{"formula": "C12H6Li2O4", "sg": "P21/c", "case": "electrons", "xc": "r2SCAN + SOC", "thermoelectric power (TEP) at 300 K with doping of 1e+18 per cubic centimetre [μV/K]": -692, "thermoelectric power (TEP) at 300 K with doping of 1e+19 per cubic centimetre [μV/K]": -494, "thermoelectric power (TEP) at 300 K with doping of 1e+20 per cubic centimetre [μV/K]": -298, "thermoelectric power (TEP) at 300 K with doping of 1e+21 per cubic centimetre [μV/K]": -112}
{"formula": "elpasolite cesium sodium bismuth chloride", "case": "p-type transport", "xc": "HSE06 + SOC", "thermoelectric power (TEP) at 300 K with doping of 1e+18 per cubic centimetre [μV/K]": 726, "thermoelectric power (TEP) at 300 K with doping of 1e+19 per cubic centimetre [μV/K]": 527, "thermoelectric power (TEP) at 300 K with doping of 1e+20 per cubic centimetre [μV/K]": 328, "thermoelectric power (TEP) at 300 K with doping of 1e+21 per cubic centimetre [μV/K]": 123}
{"formula": "BaP₂O₆ (barium metaphosphate)", "sg": "P2₁2₁2₁", "case": "electrons in the conduction band", "xc": "HSE06 + SOC", "thermoelectric power (TEP) at 300 K with doping of 1e+18 per cubic centimetre [μV/K]": -399, "thermoelectric power (TEP) at 300 K with doping of 1e+19 per cubic centimetre [μV/K]": -209, "thermoelectric power (TEP) at 300 K with doping of 1e+20 per cubic centimetre [μV/K]": -67}
{"formula": "BaLaGaS₄", "sg": "P2₁/m", "case": "p-type transport", "xc": "r2SCAN + SOC", "thermoelectric power (TEP) at 300 K with doping of 1e+18 per cubic centimetre [μV/K]": 538, "thermoelectric power (TEP) at 300 K with doping of 1e+19 per cubic centimetre [μV/K]": 341, "thermoelectric power (TEP) at 300 K with doping of 1e+20 per cubic centimetre [μV/K]": 160, "thermoelectric power (TEP) at 300 K with doping of 1e+21 per cubic centimetre [μV/K]": 30}
{"formula": "CuInSnS₄ thiospinel", "sg": "Imma", "case": "p-type transport", "xc": "r2SCAN + SOC", "remark": "The undoped crystal's own electrons and holes change the coefficient by 10 μV/K or more up to 10¹⁸ per cm³ at 600 K and up to 10¹⁹ at 900 K, and the second set's often at heavier doping and lower temperature too. Those values, of which some even have their sign reversed, hang on the gap, and on giving electrons and holes the same relaxation time. r2SCAN usually makes a gap too narrow. HSE06 gives these bands a gap of 1.32 eV", "thermoelectric power (TEP) at 300 K with doping of 1e+18 per cubic centimetre [μV/K]": 722, "thermoelectric power (TEP) at 300 K with doping of 1e+19 per cubic centimetre [μV/K]": 524, "thermoelectric power (TEP) at 300 K with doping of 1e+20 per cubic centimetre [μV/K]": 328, "thermoelectric power (TEP) at 300 K with doping of 1e+21 per cubic centimetre [μV/K]": 139}
{"formula": "normal spinel Mg2SnO4", "sg": "Fd-3m", "case": "electrons", "xc": "HSE06 + SOC", "thermoelectric power (TEP) at 300 K with doping of 1e+18 per cubic centimetre [μV/K]": -348, "thermoelectric power (TEP) at 300 K with doping of 1e+19 per cubic centimetre [μV/K]": -164, "thermoelectric power (TEP) at 300 K with doping of 1e+20 per cubic centimetre [μV/K]": -46}
{"formula": "CuAlSeS", "sg": "I2₁2₁2₁", "case": "p-type transport", "xc": "r2SCAN + SOC", "thermoelectric power (TEP) at 300 K with doping of 1e+18 per cubic centimetre [μV/K]": 569, "thermoelectric power (TEP) at 300 K with doping of 1e+19 per cubic centimetre [μV/K]": 376, "thermoelectric power (TEP) at 300 K with doping of 1e+20 per cubic centimetre [μV/K]": 210, "thermoelectric power (TEP) at 300 K with doping of 1e+21 per cubic centimetre [μV/K]": 111}
{"formula": "Tl₃VSe₄", "sg": "I4̄3m", "case": "p-type transport", "xc": "r2SCAN + SOC", "thermoelectric power (TEP) at 300 K with doping of 1e+18 per cubic centimetre [μV/K]": 717, "thermoelectric power (TEP) at 300 K with doping of 1e+19 per cubic centimetre [μV/K]": 519, "thermoelectric power (TEP) at 300 K with doping of 1e+20 per cubic centimetre [μV/K]": 322, "thermoelectric power (TEP) at 300 K with doping of 1e+21 per cubic centimetre [μV/K]": 133}
{"formula": "CaSeO₄ (calcium selenate)", "sg": "Cmce", "case": "p-type transport", "xc": "r2SCAN + SOC", "thermoelectric power (TEP) at 300 K with doping of 1e+18 per cubic centimetre [μV/K]": 699, "thermoelectric power (TEP) at 300 K with doping of 1e+19 per cubic centimetre [μV/K]": 501, "thermoelectric power (TEP) at 300 K with doping of 1e+20 per cubic centimetre [μV/K]": 308, "thermoelectric power (TEP) at 300 K with doping of 1e+21 per cubic centimetre [μV/K]": 139}
{"formula": "In₂TeS₄", "sg": "I4/m", "case": "electrons in the conduction band", "xc": "HSE06 + SOC", "thermoelectric power (TEP) at 300 K with doping of 1e+18 per cubic centimetre [μV/K]": -460, "thermoelectric power (TEP) at 300 K with doping of 1e+19 per cubic centimetre [μV/K]": -266, "thermoelectric power (TEP) at 300 K with doping of 1e+20 per cubic centimetre [μV/K]": -103, "thermoelectric power (TEP) at 300 K with doping of 1e+21 per cubic centimetre [μV/K]": -18}
{"formula": "cubic K₂LiAlF₆", "sg": "Fm3̄m", "case": "electrons in the conduction band", "xc": "r2SCAN + SOC", "thermoelectric power (TEP) at 300 K with doping of 1e+18 per cubic centimetre [μV/K]": -420, "thermoelectric power (TEP) at 300 K with doping of 1e+19 per cubic centimetre [μV/K]": -228, "thermoelectric power (TEP) at 300 K with doping of 1e+20 per cubic centimetre [μV/K]": -76}
{"formula": "SnP₃ (tin triphosphide)", "sg": "R3̄m", "case": "p-type transport", "xc": "r2SCAN + SOC", "remark": "The undoped crystal's own electrons and holes change the coefficient by 10 μV/K or more up to 10²¹ per cm³ at 300 K, up to 10²¹ at 600 K and up to 10²¹ at 900 K, and the second set's often at heavier doping and lower temperature too. Those values hang on the overlap, and on giving electrons and holes the same relaxation time. r2SCAN can close a real gap. HSE06 gives these bands no gap", "thermoelectric power (TEP) at 300 K with doping of 1e+18 per cubic centimetre [μV/K]": 3, "thermoelectric power (TEP) at 300 K with doping of 1e+19 per cubic centimetre [μV/K]": 3, "thermoelectric power (TEP) at 300 K with doping of 1e+20 per cubic centimetre [μV/K]": 3, "thermoelectric power (TEP) at 300 K with doping of 1e+21 per cubic centimetre [μV/K]": 2}
{"formula": "Bi₃O₄Cl", "sg": "C2/c", "case": "p-type transport", "xc": "HSE06 + SOC", "thermoelectric power (TEP) at 300 K with doping of 1e+18 per cubic centimetre [μV/K]": 687, "thermoelectric power (TEP) at 300 K with doping of 1e+19 per cubic centimetre [μV/K]": 488, "thermoelectric power (TEP) at 300 K with doping of 1e+20 per cubic centimetre [μV/K]": 290, "thermoelectric power (TEP) at 300 K with doping of 1e+21 per cubic centimetre [μV/K]": 97}
{"formula": "Zn(HSeO₃)₂·2H₂O", "sg": "P2₁/c", "case": "electrons in the conduction band", "xc": "HSE06 + SOC", "thermoelectric power (TEP) at 300 K with doping of 1e+18 per cubic centimetre [μV/K]": -616, "thermoelectric power (TEP) at 300 K with doping of 1e+19 per cubic centimetre [μV/K]": -418, "thermoelectric power (TEP) at 300 K with doping of 1e+20 per cubic centimetre [μV/K]": -227, "thermoelectric power (TEP) at 300 K with doping of 1e+21 per cubic centimetre [μV/K]": -84}
{"formula": "weberite-type La₃TaO₇", "sg": "Cmcm", "case": "p-type transport", "xc": "r2SCAN + SOC", "thermoelectric power (TEP) at 300 K with doping of 1e+18 per cubic centimetre [μV/K]": 627, "thermoelectric power (TEP) at 300 K with doping of 1e+19 per cubic centimetre [μV/K]": 429, "thermoelectric power (TEP) at 300 K with doping of 1e+20 per cubic centimetre [μV/K]": 235, "thermoelectric power (TEP) at 300 K with doping of 1e+21 per cubic centimetre [μV/K]": 80}
{"formula": "Cs2Li3I5", "sg": "C2/m", "case": "holes", "xc": "HSE06 + SOC", "thermoelectric power (TEP) at 300 K with doping of 1e+18 per cubic centimetre [μV/K]": 509, "thermoelectric power (TEP) at 300 K with doping of 1e+19 per cubic centimetre [μV/K]": 314, "thermoelectric power (TEP) at 300 K with doping of 1e+20 per cubic centimetre [μV/K]": 142, "thermoelectric power (TEP) at 300 K with doping of 1e+21 per cubic centimetre [μV/K]": 41}
{"formula": "KBN₂H₆", "sg": "P2₁", "case": "electrons in the conduction band", "xc": "r2SCAN + SOC", "thermoelectric power (TEP) at 300 K with doping of 1e+18 per cubic centimetre [μV/K]": -596, "thermoelectric power (TEP) at 300 K with doping of 1e+19 per cubic centimetre [μV/K]": -399, "thermoelectric power (TEP) at 300 K with doping of 1e+20 per cubic centimetre [μV/K]": -209, "thermoelectric power (TEP) at 300 K with doping of 1e+21 per cubic centimetre [μV/K]": -67}
{"formula": "Sr2B2O5", "sg": "P21/c", "case": "holes", "xc": "HSE06 + SOC", "thermoelectric power (TEP) at 300 K with doping of 1e+18 per cubic centimetre [μV/K]": 716, "thermoelectric power (TEP) at 300 K with doping of 1e+19 per cubic centimetre [μV/K]": 517, "thermoelectric power (TEP) at 300 K with doping of 1e+20 per cubic centimetre [μV/K]": 318, "thermoelectric power (TEP) at 300 K with doping of 1e+21 per cubic centimetre [μV/K]": 112}
{"formula": "BaCuGaF₆", "sg": "C2", "case": "electrons in the conduction band", "xc": "HSE06 + SOC", "thermoelectric power (TEP) at 300 K with doping of 1e+18 per cubic centimetre [μV/K]": -427, "thermoelectric power (TEP) at 300 K with doping of 1e+19 per cubic centimetre [μV/K]": -235, "thermoelectric power (TEP) at 300 K with doping of 1e+20 per cubic centimetre [μV/K]": -80}
{"formula": "Ag₂HgGeO₄", "sg": "Fmm2", "case": "electrons in the conduction band", "xc": "HSE06 + SOC", "thermoelectric power (TEP) at 300 K with doping of 1e+18 per cubic centimetre [μV/K]": -324, "thermoelectric power (TEP) at 300 K with doping of 1e+19 per cubic centimetre [μV/K]": -143, "thermoelectric power (TEP) at 300 K with doping of 1e+20 per cubic centimetre [μV/K]": -41}
{"formula": "zircon-type yttrium arsenate", "case": "electrons in the conduction band", "xc": "HSE06 + SOC", "thermoelectric power (TEP) at 300 K with doping of 1e+18 per cubic centimetre [μV/K]": -396, "thermoelectric power (TEP) at 300 K with doping of 1e+19 per cubic centimetre [μV/K]": -206, "thermoelectric power (TEP) at 300 K with doping of 1e+20 per cubic centimetre [μV/K]": -65}
{"formula": "Ba₂HfS₄", "sg": "I4/mmm", "case": "p-type transport", "xc": "r2SCAN + SOC", "remark": "The undoped crystal's own electrons and holes change the coefficient by 10 μV/K or more up to 10¹⁸ per cm³ at 900 K, and the second set's often at heavier doping and lower temperature too. Those values hang on the gap, and on giving electrons and holes the same relaxation time. r2SCAN usually makes a gap too narrow. HSE06 gives these bands a gap of 1.62 eV", "thermoelectric power (TEP) at 300 K with doping of 1e+18 per cubic centimetre [μV/K]": 607, "thermoelectric power (TEP) at 300 K with doping of 1e+19 per cubic centimetre [μV/K]": 410, "thermoelectric power (TEP) at 300 K with doping of 1e+20 per cubic centimetre [μV/K]": 225, "thermoelectric power (TEP) at 300 K with doping of 1e+21 per cubic centimetre [μV/K]": 103}
{"formula": "BaAu2SiS4", "sg": "I222", "case": "holes", "xc": "r2SCAN + SOC", "thermoelectric power (TEP) at 300 K with doping of 1e+18 per cubic centimetre [μV/K]": 426, "thermoelectric power (TEP) at 300 K with doping of 1e+19 per cubic centimetre [μV/K]": 232, "thermoelectric power (TEP) at 300 K with doping of 1e+20 per cubic centimetre [μV/K]": 77}
{"formula": "CuAl₃Se₅", "sg": "P1", "case": "p-type transport", "xc": "r2SCAN + SOC", "thermoelectric power (TEP) at 300 K with doping of 1e+18 per cubic centimetre [μV/K]": 626, "thermoelectric power (TEP) at 300 K with doping of 1e+19 per cubic centimetre [μV/K]": 429, "thermoelectric power (TEP) at 300 K with doping of 1e+20 per cubic centimetre [μV/K]": 245, "thermoelectric power (TEP) at 300 K with doping of 1e+21 per cubic centimetre [μV/K]": 111}
{"formula": "MgNiF₆", "sg": "R3̄", "case": "p-type transport", "xc": "r2SCAN+U + SOC", "remark": "The holes are so heavy that they may hop rather than move in bands, which the calculation assumes", "thermoelectric power (TEP) at 300 K with doping of 1e+18 per cubic centimetre [μV/K]": 851, "thermoelectric power (TEP) at 300 K with doping of 1e+19 per cubic centimetre [μV/K]": 653, "thermoelectric power (TEP) at 300 K with doping of 1e+20 per cubic centimetre [μV/K]": 454, "thermoelectric power (TEP) at 300 K with doping of 1e+21 per cubic centimetre [μV/K]": 255}
{"formula": "KMg(NH)(NH2)", "sg": "Pnma", "case": "holes", "xc": "HSE06 + SOC", "thermoelectric power (TEP) at 300 K with doping of 1e+18 per cubic centimetre [μV/K]": 691, "thermoelectric power (TEP) at 300 K with doping of 1e+19 per cubic centimetre [μV/K]": 492, "thermoelectric power (TEP) at 300 K with doping of 1e+20 per cubic centimetre [μV/K]": 293, "thermoelectric power (TEP) at 300 K with doping of 1e+21 per cubic centimetre [μV/K]": 85}
{"formula": "AgZn2GaTe4", "sg": "I-42m", "case": "electrons", "xc": "r2SCAN + SOC", "thermoelectric power (TEP) at 300 K with doping of 1e+18 per cubic centimetre [μV/K]": -205, "thermoelectric power (TEP) at 300 K with doping of 1e+19 per cubic centimetre [μV/K]": -69, "thermoelectric power (TEP) at 300 K with doping of 1e+20 per cubic centimetre [μV/K]": -53}
{"formula": "Zn₃TeSe₂", "sg": "Cc", "case": "p-type transport", "xc": "HSE06 + SOC", "thermoelectric power (TEP) at 300 K with doping of 1e+18 per cubic centimetre [μV/K]": 448, "thermoelectric power (TEP) at 300 K with doping of 1e+19 per cubic centimetre [μV/K]": 262, "thermoelectric power (TEP) at 300 K with doping of 1e+20 per cubic centimetre [μV/K]": 121, "thermoelectric power (TEP) at 300 K with doping of 1e+21 per cubic centimetre [μV/K]": 40}
{"formula": "LaYO₂Te", "sg": "I4mm", "case": "p-type transport", "xc": "r2SCAN + SOC", "thermoelectric power (TEP) at 300 K with doping of 1e+18 per cubic centimetre [μV/K]": 638, "thermoelectric power (TEP) at 300 K with doping of 1e+19 per cubic centimetre [μV/K]": 442, "thermoelectric power (TEP) at 300 K with doping of 1e+20 per cubic centimetre [μV/K]": 257, "thermoelectric power (TEP) at 300 K with doping of 1e+21 per cubic centimetre [μV/K]": 93}
{"formula": "AgAuIn2O4", "sg": "P-6m2", "case": "holes", "xc": "r2SCAN + SOC", "remark": "The undoped crystal's own electrons and holes change the coefficient by 10 μV/K or more up to 10²⁰ per cm³ at 300 K, up to 10²¹ at 600 K and up to 10²¹ at 900 K, and the second set's often at heavier doping and lower temperature too. Those values hang on the overlap, and on giving electrons and holes the same relaxation time. r2SCAN can close a real gap. HSE06 gives these bands a gap of 0.59 eV", "thermoelectric power (TEP) at 300 K with doping of 1e+18 per cubic centimetre [μV/K]": 64, "thermoelectric power (TEP) at 300 K with doping of 1e+19 per cubic centimetre [μV/K]": 72, "thermoelectric power (TEP) at 300 K with doping of 1e+20 per cubic centimetre [μV/K]": 118, "thermoelectric power (TEP) at 300 K with doping of 1e+21 per cubic centimetre [μV/K]": 87}
{"formula": "Bi3AsTe6", "sg": "R3m", "case": "holes", "xc": "HSE06 + SOC", "thermoelectric power (TEP) at 300 K with doping of 1e+18 per cubic centimetre [μV/K]": 95, "thermoelectric power (TEP) at 300 K with doping of 1e+19 per cubic centimetre [μV/K]": 226, "thermoelectric power (TEP) at 300 K with doping of 1e+20 per cubic centimetre [μV/K]": 90}
{"formula": "Sn₂TeSe₆", "sg": "C2/m", "case": "p-type transport", "xc": "r2SCAN + SOC", "remark": "The undoped crystal's own electrons and holes change the coefficient by 10 μV/K or more up to 10¹⁹ per cm³ at 600 K and up to 10²⁰ at 900 K, and the second set's often at heavier doping and lower temperature too. Those values, of which some even have their sign reversed, hang on the gap, and on giving electrons and holes the same relaxation time. r2SCAN usually makes a gap too narrow. HSE06 gives these bands a gap of 0.58 eV", "thermoelectric power (TEP) at 300 K with doping of 1e+18 per cubic centimetre [μV/K]": 505, "thermoelectric power (TEP) at 300 K with doping of 1e+19 per cubic centimetre [μV/K]": 314, "thermoelectric power (TEP) at 300 K with doping of 1e+20 per cubic centimetre [μV/K]": 141, "thermoelectric power (TEP) at 300 K with doping of 1e+21 per cubic centimetre [μV/K]": 33}